When Sr2Ca2Mn3FeO12 (No. 6) is calculated with r²SCAN+U, the E_above_hull is 40 meV/atom, the Fermi-level density of states is 0.06 per eV per atom, the band value of the electronic specific heat coefficient is 2.8 mJ/(mol K²) and the calculated density is 5.13 g/cm³. We ran PBEsol+DMFT on MoAlSb (No. 107) and found that its electronic specific heat coefficient is 0.948 mJ/(mol K²). We ran r²SCAN+rVV10 on In5Bi2 (No. 12) and found that its E_above_hull is 63 meV/atom, its energy of cohesion is 2.58 eV per atom, its Fermi-level density of states is 0.49 per eV per atom, its band value of the electronic specific heat coefficient is 8.12 mJ/(mol K²), its calculated density is 8.36 g/cm³ and its formation energy E_f calculated with spin–orbit coupling (SOC) is 0.035 eV per atom. When Ni2PdS4 (No. 65) (at 6 GPa) is calculated with PBEsol+DMFT, the electronic specific heat coefficient is 11.732 mJ/(mol K²). When Mo15Ru (No. 221) (on the lattice of Ta15Ru) is calculated with PBEsol+DMFT, the electronic specific heat coefficient is 35.09 mJ/(mol K²). We ran r2SCAN meta-GGA on BaCa5Zn4 (No. 123) and found that its E_above_hull is 32 meV/atom, its energy of cohesion is 2.00 eV per atom, its Fermi-level density of states is 0.71 per eV per atom, its band value of the electronic specific heat coefficient is 16.7 mJ/(mol K²) and its calculated density is 3.40 g/cm³. We ran PBEsol+DMFT on CaRh4P3 (P4/mmm) and found that its electronic specific heat coefficient is 8.232 mJ/(mol K²). When amorphous Al52P27B21 oxide is calculated with r²SCAN+rVV10 (remark: a learned potential made the glass), the lattice vibrational entropy at 300 K is 1.66 k_B per atom and the zero-point energy (ZPE) is 105 meV/atom.